Q: What does r²SCAN give for Tb2Mo2C3 (C2/m, no. 12)?
A: The V/N is 14.9 Å³ per atom.